First-principles data

r2SCAN predicts that the (210) surface of TaMn3 (space group Fm-3m) has a specific surface energy of 2.10 J/m2.

r2SCAN gives GaIr₄Ca₂Ge₃ (space group P4̄m2) (remark: metallic, and in good metals electrons carry most of the heat) a Pugh's ratio B/G of 3.19, a longitudinal wave speed cL of 4.46 km/s, a speed of sound (transverse waves) of 2.10 km/s, an average speed of sound of 2.36 km/s, a Debye temperature θD of 268 K and a κL,min of 0.70 W/m-K.

r2SCAN predicts that BaLiClF₂ (space group Cmcm) has a Vzz(F) of 0.92 ×10²¹ V/m² and a F quadrupolar asymmetry parameter ηQ of 0.25.

r2SCAN+U predicts that MoMn₂Ba₃O₉ (space group P3̄m1) has a μ0M of 0.47 T and a spin polarization ratio at the Fermi level of 100 %.

r2SCAN+rVV10 predicts that the Pt₃Sn(111)–rutile-type magnesium fluoride (110) interface (remark: this method failed a lab check: a work of adhesion's change between two substrates) has a work of separation W_sep of 0.48 J/m2, a work of adhesion Wad (at most 2γ_metal) of 0.48 J/m2 and a contact angle θ of 136 degrees.

r2SCAN+rVV10 predicts that HgAg₂SiSe₄ (space group I4̄2m) has a Δa/a (%) per 1% ΔV/V of 0.35 and a relative change in cell parameter c (%) for a relative volume change of 1% of 0.29.

r2SCAN predicts that PuAl₂Sr₃O₉ (space group P3̄m1) has a m*_DOS (electrons) of 9.9 m₀, a Nc at 300 K of 7.8e+20 cm⁻³, an energy difference from the first conduction band to the next with the same spin of 0.01 eV, an effective mass (holes) of 3.7 m₀, a hole DOS mass mdh of 3.0 m₀ and a VB effective density of states at 300 K of 1.3e+20 cm⁻³.

r2SCAN predicts that Cs₂GeF₄ (space group P2₁/m) has a cesium 5p occupation number per atom of 6.0, an occupied Cs 5p band centre relative to the VBM of -5.75 eV, a germanium 4s occupation number per atom of 1.5, an occupied Ge 4s band centre relative to the VBM of -3.48 eV, a germanium 4p occupation number per atom of 1.1 and an occupied Ge 4p band centre relative to the VBM of -2.42 eV.

r2SCAN+rVV10 gives In₃Sb (space group Pmmm) a real part of the dielectric function at 633 nm of -38 and an Im(ε) at 633 nm of 28.

r2SCAN predicts that AlCu₂La₅ (space group I4/mcm) has a Curie–Weiss temperature of 27 K.

r2SCAN+rVV10 predicts that SrLaAgS3 (space group C2/m) has a Pugh's ratio B/G of 2.13, a longitudinal wave speed cL of 4.45 km/s, a speed of sound (transverse waves) of 2.39 km/s, an average speed of sound of 2.67 km/s, a Debye temperature θD of 273 K and a κL,min of 0.61 W/m-K.

r2SCAN gives SnInAu₄Mg₂ (space group R3̄m) a tin 5s occupation number per atom of 1.7, a centre of gravity of the occupied Sn 5s states with respect to the Fermi energy of -7.53 eV, a tin 5p occupation number per atom of 3.3 and a centre of gravity of the occupied Sn 5p states with respect to the Fermi energy of -4.02 eV.

HLE17 predicts that SiGe3N4O2 (space group P1) has a calculated energy gap of 3.75 eV.

r2SCAN predicts that ZnLi₂GeO₄ (space group Pc) (T = 300 K) has a 50% quantile of the κL-weighted phonon frequency distribution of 64 cm-1 and a 90% quantile of the κL-weighted phonon frequency distribution of 117 cm-1.

r2SCAN predicts that the (010) surface of CuTi(PO4)2 (space group P21/m) (ending in O over O and CuTiP2O4) has a specific surface energy of 0.43 J/m2.

r2SCAN predicts that TlY₂CsSe₄ (space group P6̄m2) (+0.5% axial strain in the [0001] direction) has a minimum optical phonon frequency ω_min at the Γ point (imaginary modes negative) of 34.89 cm-1, an average ε∞ of 5.921, an orientationally averaged refractive index in the long-wavelength limit of 2.433 and an optical birefringence (extraordinary minus ordinary) of -0.072.